Within r2SCAN+U, Tl2NpBr2Cl4 in C2/m is found to have a volume per atom of 32.9 Å³ per atom.

Within r²SCAN, BaNi2Zn3 in Cmcm is found to have an intensity reflection coefficient at 450 nm of 45 %, an intensity reflection coefficient at 550 nm of 53 %, an intensity reflection coefficient at 633 nm of 61 % and an intensity reflection coefficient at 650 nm of 62 %.

Within r²SCAN, PdTiO4 in Cmmm is found to have a real part of the relative permittivity at 633 nm of 14 and an imaginary part of the dielectric function at 633 nm of 3.0.

As vacancy in Cd2SnSiAs4 in I-4 was studied in r2SCAN+rVV10 with HSE06 band edges, where its trap level Et − Ev (+/0) equals 0.54 eV, its donor ionization energy (+/0) equals 0.38 eV, its acceptor ionization energy (0/-) equals 0.56 eV and its trap depth Ec − Et (0/-) equals 0.35 eV.

Pd9CuBi2 in P4/mmm was studied in r²SCAN, where its formation enthalpy equals -0.18 eV per atom.

RuWO4 in Cmmm (1 + 1 superlattice) was studied in r²SCAN, where its DOS within ~0.4 eV of EF equals 0.435 states/eV per atom, its Hill-averaged shear modulus GH equals 105.0 GPa, its Hill-averaged Young's modulus equals 278.6 GPa, its Poisson's ratio (Voigt–Reuss–Hill average) equals 0.326, its polycrystalline P-wave velocity equals 6.791 km/s and its transverse wave speed cT in a polycrystalline solid equals 3.449 km/s.

Na3In3HfS8 in R-3m was studied in r2SCAN shifted to the HSE06 gap, where its calculated absorption edge offset above Eg equals 0.23 eV, its direct absorption onset at α = 10 μm⁻¹ equals 3.22 eV, its α_dir(589 nm) equals 0.00 per μm and its limiting efficiency of a 0.5-micrometre-thick solar cell based on the direct absorption spectrum equals 9.7 %.

Within r2SCAN + spin-orbit coupling, Ag2InAlTe4 in I-4 (remark: The undoped crystal's own electrons and holes change the coefficient by 10 μV/K or more up to 10¹⁸ per cm³ at 900 K, and the second set's often at heavier doping and lower temperature too. Those values hang on the gap, and on giving electrons and holes the same relaxation time. r2SCAN usually makes a gap too narrow. HSE06 gives these bands a gap of 1.32 eV) is found to have a S (undoped, τ ∝ 1/DOS, 600 K) of -790 μV K⁻¹ and a S (undoped, τ ∝ 1/DOS, 900 K) of -523 μV K⁻¹.

Within r²SCAN, Mg4ZnSn in R-3m is found to have a wavelength of the dip in R(λ) of 660 nm and a reflectance at the local minimum of the reflection spectrum of 25 %.

A random solid solution of Zr0.75Fe0.25Pt3 in Pm-3m was studied in r²SCAN, where its formation enthalpy equals -0.91 eV per atom.

Fe4Ir in I4/m (+2% uniaxial strain along [110]) was studied in PBEsol, where its DOS within ~0.2 eV of EF equals 0.954 states/eV per atom, its spin polarization P close to the Fermi level equals 3.54 %, its maximum local spin moment equals 2.483 μB, its strain energy per atom equals 2.756 meV per atom and its uniaxial stress σ (positive in tension) equals 3.675 GPa.

Within r²SCAN, Li13Si4 in Pbam is found to have a Si 3p PDOS at EF (states/eV/Si atom) of 0.40.

Within HSE03, CuAuSn in R-3m (on the lattice of CuInSn) is found to have a calculated band gap of 0.00 eV.

Within r2SCAN+U+rVV10, Tl3Fe2Cl9 in P-3m1 is found to have a distance between the nearest iron and chlorine atoms of 2.28 Å and a distance between the nearest thallium and chlorine atoms of 3.40 Å.

Within r²SCAN, Al2O3 in C2/m is found to have an rms atomic displacement of aluminum per Cartesian direction at 0 K of 0.042 Å and an rms atomic displacement of oxygen per Cartesian direction at 0 K of 0.049 Å.

Within PBEsol, a Ga_Ge center in clinopyroxene CaZnGe2O6 (1 in 8) is found to have a total spin magnetic moment of the cell of 1 μB and a maximum local spin moment of 0.197 μB.

Na2U3S8 in C2/m was studied in r2SCAN+rVV10, where its occupation n_6d per U atom equals 2.5, its occupation n_5f per U atom equals 2.8, its uranium 5f band centre (filled states only, valence band top at zero) equals -1.43 eV, its occupation n_3p per S atom equals 4.4 and its sulfur 3p band centre (filled states only, valence band top at zero) equals -2.72 eV.

Ca3Mg2Al in P4/mmm was studied in r²SCAN, where its ρ × λ (worst axis) equals 16.8 ×10⁻¹⁶ Ω m².

Ru5Ga6 in Immm was studied in r²SCAN, where its optical absorption per unit volume of a small spherical particle in water between 400 and 700 nm equals 19 μm²/μm³ and its optical absorption per unit volume of a small spherical particle in water between 700 and 1350 nm equals 6.0 μm²/μm³.

Within r²SCAN, CeRuPO in P4/nmm is found to have an interband part of Im ε(ω) at a photon energy of 3 eV of 8.2 and an interband part of Im ε(ω) at a photon energy of 5 eV of 5.9.

CoPd5 in Cmmm was studied in PBEsol+SOC, where its DOS within ~0.2 eV of EF equals 1.415 states/eV per atom, its maximum local spin moment equals 2.094 μB and its maximum absolute site-resolved orbital moment m_orb equals 0.123 μB.

Within r2SCAN with HSE06 band edges, an Al_Zr center in Ca2Zr3O8 in C2/m (site 2a at 0 0 0) (remark: further charges may be stable) is found to have a zero-phonon line for electron capture in charge state 0 of 3.86 eV, a reorganization energy for electron capture by the q = 0 defect of 1.41 eV, a mean phonon energy of the q → q − 1 electron-capture transition with q = 0 of 61 meV, a lower bound on the Huang–Rhys factor S for electron capture in charge state 0 of 23.1, a classical barrier for electron capture by multiphonon emission at a center of charge 0 of 1.06 eV and an Eem (radiative e⁻ capture, initial charge 0) of 2.45 eV.

The (010) surface plane of TaV3C2 in Imma was studied in r2SCAN+rVV10, where its work function equals 3.58 eV.

Within r²SCAN, FeZn5 in Cmmm is found to have a volume per atom of 13.4 Å³ per atom.

BaIn2Sn2 in I4/mmm was studied in r²SCAN, where its absorptive part ε2 of the interband dielectric function averaged from 800 to 2500 nm equals 28.

Within r²SCAN, Zr3Al3C5 in P63/mmc is found to have a L* of 59, a CIE 1976 a* coordinate of 5, a b* value of -7 and a colour coordinate C* (CIELAB) of 9.

A Ca_Zn center in BaCaZnP2 in Cmc21 (in the growth that favours it most) was studied in r2SCAN+rVV10 with HSE06 band edges, where its defect formation energy E^f for a mid-gap Fermi level equals 0.82 eV.

Within r2SCAN+rVV10, In(NH3)(NH2)F2 in P21/c is found to have a distance between the nearest nitrogen and hydrogen atoms of 1.02 Å, a distance between the nearest hydrogen and fluorine atoms of 1.83 Å and a distance between the nearest indium and fluorine atoms of 2.12 Å.

NbNiCu in P6/mmm was studied in r²SCAN, where its free-carrier plasma energy without interband screening equals 5.19 eV, its smallest eigenvalue of the unscreened plasma frequency tensor equals 4.88 eV, its energy of the lowest plasmon mode equals 14.93 eV, its αs (opaque sample) equals 37 %, its fraction of daylight transmitted by a 10-nm-thick film equals 12 % and its spectral width of the hyperbolic regime equals 0.00 eV.

TlInS in Cmcm (-1.6% biaxial strain in the (001) plane) was studied in PBEsol (remark: without LO-TO splitting), where its highest-frequency Γ mode without LO–TO splitting equals 210 cm-1.

PtO2(O2) in C2/m was studied in r2SCAN+rVV10, where its E_hull equals 55 meV per atom, its E_coh per atom equals 3.88 eV per atom, its ρ equals 6.56 g/cm3 and its formation energy with SOC equals -0.391 eV per atom.

Within r2SCAN+rVV10 shifted to the HSE06 gap, C24H38N4NiO4P2S4 in P-1 is found to have a calculated absorption edge offset above Eg of 0.06 eV, a direct absorption onset at α = 10 μm⁻¹ of 3.45 eV, an α_dir(589 nm) of 0.00 per μm and a limiting efficiency of a 0.5-micrometre-thick solar cell based on the direct absorption spectrum of 6.3 %.